{"compound": "HfRuNiZn", "space_group": "Pmmm", "method": "PBEsol+DMFT", "electronic heat capacity coefficient [mJ/(mol K²)]": 1.772}
{"compound": "Ca2Co3Au", "space_group": "R-3m", "system": "-2% equibiaxial strain in (10-10)", "method": "PBEsol+DMFT", "electronic heat capacity coefficient [mJ/(mol K²)]": 116.76}
{"compound": "NbMnRuGa", "space_group": "F-43m", "method": "PBEsol+DMFT", "electronic heat capacity coefficient [mJ/(mol K²)]": 24.468}
{"compound": "IrRh5Ni3", "space_group": "P31m", "method": "PBEsol+DMFT", "electronic heat capacity coefficient [mJ/(mol K²)]": 48.951}